DFT results

[r²SCAN] Sc5Zr4Ag (P4/mmm): absorption of a small sphere in water (400 to 700 nm) = 19 μm²/μm³, absorption of a small sphere in water (700 to 1350 nm) = 5.5 μm²/μm³